DFT results

Compound; Space group; Functional; Result
La2Pt5Cu5; Pmmm; DFT (r2SCAN); "reflectance at 450 nm 56 %; reflectance at 550 nm 61 %; reflectance at 633 nm 62 %; reflectance at 650 nm 62 %"
W2Ta2Si7Ge; I4mm; AM05; mean density of states in a window of roughly ±0.4 eV centred on EF 0.226 states/eV per atom
C4H7ON; P-1; r2SCAN+rVV10; "elastic tensor component C45 0.2 GPa; elastic tensor component C46 -4.3 GPa; elastic tensor component C56 -0.4 GPa"
Ti2W2Mn; I4/mmm; DFT (r2SCAN); "ε2 at 3 eV excluding the intraband (Drude) term 19; ε2 at 5 eV excluding the intraband (Drude) term 16"